Calculated properties

LaAg2In [Fm-3m]; r²SCAN+rVV10; net moment per formula unit: 0.00 μB
Rb3Cr7O12 [C2/m, No. 12]; r²SCAN (remark: the magnetic order is undecided); net moment per formula unit: 0.00 μB
Zr4V4Ni3Ru [Pm]; r²SCAN (remark: the magnetic order is undecided); net moment per formula unit: 2.63 μB
huntite-type LaFe3(BO3)4; r²SCAN+U; net moment per formula unit: 0.00 μB
rutile FeO2; r²SCAN; net moment per formula unit: 0.00 μB
VRuMn2 [P4/mmm, No. 123]; r²SCAN+SOC (remark: not the ground state; doubtful); net moment per formula unit: 4.59 μB
FeNi4Al3 [Cmmm]; r²SCAN (remark: not the ground state); net moment per formula unit: 3.94 μB
Sn3TeSe2 [P3m1, No. 156]; r²SCAN+rVV10; net moment per formula unit: 0.00 μB
Mn2Co4ZnIn [P4/mmm]; r²SCAN (remark: another spin order may be lower); net moment per formula unit: 11.48 μB
K3Zn(NO3)Cl4 [Pnma, No. 62]; r²SCAN+rVV10; net moment per formula unit: 0.00 μB
TiFe2Zn [P4/mmm]; LDA; net moment per formula unit: 2.45 μB
CsAgPdF4 [I-4m2, No. 119]; r²SCAN+rVV10; net moment per formula unit: 0.00 μB
six-layer hexagonal BaRuO3; r²SCAN; net moment per formula unit: 2.0 μB
Co2NiCu2 [P3m1]; PBEsol (remark: doubtful; another spin order may be lower); net moment per formula unit: 3.77 μB
CaNi2O4 [Fddd]; HSE06 (remark: the magnetic order is undecided); net moment per formula unit: 2.00 μB
Y2Co3RuSi4 [P-4m2, No. 115]; r²SCAN (remark: another spin order may be lower); net moment per formula unit: 0.83 μB